Calculated properties

We ran PET-OMAD-S (machine-learned potential) on CdPbSe<sub>2</sub> (cadmium lead selenide) [P-4m2] (remark: doubtful: the cell is unstable against strain in DFT) and found that its elastic stiffness c11 is 54.33 GPa, its elastic stiffness c12 is 36.54 GPa, its elastic stiffness c13 is 42.27 GPa, its elastic stiffness c33 is 53.89 GPa and its elastic stiffness c44 is -14.47 GPa.

We ran MACE-MPA-0 (machine-learned potential) on intermetallic TaNb<sub>2</sub> [I4/mmm] and found that its elastic stiffness c11 is 228.1 GPa, its elastic stiffness c12 is 136.4 GPa, its elastic stiffness c13 is 136.3 GPa, its elastic stiffness c33 is 236.7 GPa and its elastic stiffness c44 is -1.00 GPa.

When BAlN<sub>2</sub> [R-3m] is calculated with DFT-LDA (remark: doubtful: the cell is unstable against strain in DFT), the elastic stiffness c11 is 598.9 GPa, the elastic stiffness c12 is 321.0 GPa, the elastic stiffness c13 is 53.41 GPa, the elastic stiffness c33 is 891.9 GPa and the elastic stiffness c44 is 126.4 GPa.

When RePtSb [F-43m] is calculated with DFT-LDA (remark: doubtful: the cell is unstable against strain in DFT), the elastic stiffness c11 is 119.0 GPa, the elastic stiffness c12 is 206.2 GPa and the elastic stiffness c44 is -75.87 GPa.

We ran PET-OMat-S (machine-learned potential) on LaAu<sub>2</sub>B<sub>2</sub> (lanthanum gold boride) [I4/mmm] (remark: doubtful: the cell is unstable against strain in DFT) and found that its elastic stiffness c11 is -158.8 GPa, its elastic stiffness c12 is 432.5 GPa, its elastic stiffness c13 is 102.7 GPa, its elastic stiffness c33 is 194.7 GPa and its elastic stiffness c44 is 46.75 GPa.

We ran GGA-PBEsol on Ag<sub>2</sub>ZnGe (silver zinc germanide) [F-43m] (remark: doubtful: the cell is unstable against strain in DFT) and found that its elastic stiffness c11 is 73.31 GPa, its elastic stiffness c12 is 106.8 GPa and its elastic stiffness c44 is 4.85 GPa.

We ran GGA-PBEsol on intermetallic RhPtCuAl<sub>3</sub> [P4mm] (remark: doubtful: the cell is unstable against strain in DFT) and found that its elastic stiffness c11 is 178.4 GPa, its elastic stiffness c12 is 193.9 GPa, its elastic stiffness c13 is 152.2 GPa, its elastic stiffness c33 is 236.3 GPa and its elastic stiffness c44 is 100.2 GPa.

When NaN3 [R-3m] (at 3 GPa) is calculated with GGA-PBEsol, the elastic stiffness c11 is 47.61 GPa, the elastic stiffness c12 is 26.14 GPa, the elastic stiffness c13 is 35.75 GPa, the elastic stiffness c33 is 132.7 GPa and the elastic stiffness c44 is -17.08 GPa.

When intermetallic ZrGa<sub>2</sub>Al [Fm-3m] (same cell size and shape as ZrCu<sub>2</sub>Al) is calculated with SevenNet-l3i5 (machine-learned potential), the elastic stiffness c11 is 123.1 GPa, the elastic stiffness c12 is 239.3 GPa and the elastic stiffness c44 is 8.38 GPa.

When TiNi<sub>2</sub>B (titanium nickel boride) [Fm-3m] is calculated with SevenNet-0 (machine-learned potential) (remark: doubtful: the cell is unstable against strain in DFT), the elastic stiffness c11 is 126.4 GPa, the elastic stiffness c12 is 155.9 GPa and the elastic stiffness c44 is -56.61 GPa.

When LiHgN (lithium mercury nitride) [F-43m] is calculated with GGA-PBEsol (remark: doubtful: the cell is unstable against strain in DFT), the elastic stiffness c11 is 164.3 GPa, the elastic stiffness c12 is 54.67 GPa and the elastic stiffness c44 is -70.46 GPa.

We ran GGA-PBEsol on Lu2CH2 [I-4m2] (remark: doubtful: the cell is unstable against strain in DFT) and found that its elastic stiffness c11 is 90.97 GPa, its elastic stiffness c12 is 26.53 GPa, its elastic stiffness c13 is 39.65 GPa, its elastic stiffness c33 is 102.8 GPa and its elastic stiffness c44 is -26.84 GPa.

When MgCN<sub>2</sub> [R-3m] is calculated with DFT-LDA, the elastic stiffness c11 is 161.4 GPa, the elastic stiffness c12 is 50.19 GPa, the elastic stiffness c13 is 67.80 GPa, the elastic stiffness c33 is 415.0 GPa and the elastic stiffness c44 is -2.46 GPa.

We ran PET-OMat-S (machine-learned potential) on RhCuTi2 [P4/mmm] and found that its elastic stiffness c11 is 152.1 GPa, its elastic stiffness c12 is 160.8 GPa, its elastic stiffness c13 is 142.7 GPa, its elastic stiffness c33 is 170.6 GPa and its elastic stiffness c44 is 61.23 GPa.

When Hf<sub>3</sub>Fe<sub>6</sub>Sn<sub>2</sub>C (hafnium iron tin carbide) [P-3m1] is calculated with PET-OMat-S (machine-learned potential), the elastic stiffness c11 is 125.3 GPa, the elastic stiffness c12 is 20.25 GPa, the elastic stiffness c13 is 92.59 GPa, the elastic stiffness c33 is 336.4 GPa and the elastic stiffness c44 is 12.59 GPa.

We ran PET-OMAD-S (machine-learned potential) on intermetallic WTaAl<sub>2</sub> [P4/mmm] (remark: doubtful: the cell is unstable against strain in DFT) and found that its elastic stiffness c11 is 351.0 GPa, its elastic stiffness c12 is 63.67 GPa, its elastic stiffness c13 is 125.1 GPa, its elastic stiffness c33 is 283.0 GPa and its elastic stiffness c44 is 103.9 GPa.

We ran PET-OMat-S (machine-learned potential) on HgZnAs [F-43m] (remark: doubtful: the cell is unstable against strain in DFT) and found that its elastic stiffness c11 is 29.28 GPa, its elastic stiffness c12 is 54.43 GPa and its elastic stiffness c44 is -40.29 GPa.

We ran GGA-PBEsol on LaSi<sub>2</sub> (lanthanum silicide) [I4/mmm] (remark: doubtful: the cell is unstable against strain in DFT) and found that its elastic stiffness c11 is 83.54 GPa, its elastic stiffness c12 is 49.56 GPa, its elastic stiffness c13 is 0.28 GPa, its elastic stiffness c33 is 241.9 GPa and its elastic stiffness c44 is -30.08 GPa.

When HfSiC2 [R3m] is calculated with MACE-MPA-0 (machine-learned potential) (remark: doubtful: the cell is unstable against strain in DFT), the elastic stiffness c11 is 175.7 GPa, the elastic stiffness c12 is 139.4 GPa, the elastic stiffness c13 is 104.5 GPa, the elastic stiffness c33 is 287.9 GPa and the elastic stiffness c44 is -9.81 GPa.

We ran PET-OMAD-S (machine-learned potential) on CsCl-type YTl [Pm-3m] and found that its elastic stiffness c11 is 55.06 GPa, its elastic stiffness c12 is 58.41 GPa and its elastic stiffness c44 is 38.15 GPa.

When W2RuAl5 [P4/mmm] is calculated with MACE-MPA-0 (machine-learned potential), the elastic stiffness c11 is 206.4 GPa, the elastic stiffness c12 is 209.8 GPa, the elastic stiffness c13 is 122.3 GPa, the elastic stiffness c33 is 273.6 GPa and the elastic stiffness c44 is 79.18 GPa.

When Li<sub>2</sub>MgC<sub>2</sub>O<sub>6</sub> [R-3] is calculated with MACE-MPA-0 (machine-learned potential), the elastic stiffness c11 is 158.2 GPa, the elastic stiffness c12 is 23.23 GPa, the elastic stiffness c13 is -17.01 GPa, the elastic stiffness c33 is 71.07 GPa and the elastic stiffness c44 is -3.46 GPa.

When MgZnSe<sub>2</sub> (magnesium zinc selenide) [R-3m] is calculated with SevenNet-l3i5 (machine-learned potential), the elastic stiffness c11 is 99.85 GPa, the elastic stiffness c12 is 65.04 GPa, the elastic stiffness c13 is 43.34 GPa, the elastic stiffness c33 is 115.5 GPa and the elastic stiffness c44 is 9.39 GPa.

We ran MACE-MPA-0 (machine-learned potential) on IrAgCu2 [I-4m2] and found that its elastic stiffness c11 is 150.0 GPa, its elastic stiffness c12 is 163.3 GPa, its elastic stiffness c13 is 125.4 GPa, its elastic stiffness c33 is 201.9 GPa and its elastic stiffness c44 is 57.91 GPa.

When intermetallic IrCuIn<sub>2</sub> [P4/mmm] is calculated with PET-OMAD-S (machine-learned potential) (remark: doubtful: the cell is unstable against strain in DFT), the elastic stiffness c11 is 93.20 GPa, the elastic stiffness c12 is 165.6 GPa, the elastic stiffness c13 is 126.0 GPa, the elastic stiffness c33 is 187.7 GPa and the elastic stiffness c44 is 62.63 GPa.

When intermetallic TiTaCu<sub>2</sub> [P-6m2] is calculated with EAM (force field), the elastic stiffness c11 is 99.28 GPa, the elastic stiffness c12 is 173.6 GPa, the elastic stiffness c13 is 55.14 GPa, the elastic stiffness c33 is 205.8 GPa and the elastic stiffness c44 is 31.78 GPa.

We ran rev-vdW-DF2 on BN [P-6m2] (-2% isotropic strain within the (0001) plane) and found that its elastic stiffness c11 is 1003 GPa, its elastic stiffness c12 is 282.2 GPa, its elastic stiffness c13 is 10.78 GPa, its elastic stiffness c33 is 36.52 GPa and its elastic stiffness c44 is -6.20 GPa.

We ran PET-OMAD-S (machine-learned potential) on Heusler LiPd<sub>2</sub>Ge [Fm-3m] and found that its elastic stiffness c11 is 131.3 GPa, its elastic stiffness c12 is 135.1 GPa and its elastic stiffness c44 is 71.01 GPa.

When intermetallic TiMoCu<sub>2</sub> [P-6m2] is calculated with SevenNet-0 (machine-learned potential), the elastic stiffness c11 is 131.7 GPa, the elastic stiffness c12 is 184.1 GPa, the elastic stiffness c13 is 102.9 GPa, the elastic stiffness c33 is 186.4 GPa and the elastic stiffness c44 is 29.69 GPa.

We ran PET-OMAD-S (machine-learned potential) on intermetallic AuSn<sub>3</sub> [Pm-3m] and found that its elastic stiffness c11 is 60.64 GPa, its elastic stiffness c12 is 64.50 GPa and its elastic stiffness c44 is 12.52 GPa.